First-principles data

compound & space group & functional & result \\
\hline
ZrWS$_4$ & P2/m, #10 & rev-vdW-DF2 & volume of the conventional unit cell (Z = 1) 116.8 Å³ \\
RbCaAs & P4/nmm & GGA-PBEsol & volume of the conventional unit cell (Z = 2) 204.2 Å³ \\